Calculations on Ru$_2$SiGe (space group P2$_1$, #4) with PBEsol yield a unit cell volume of 108.0 Å³ and a number of formula units Z of 2.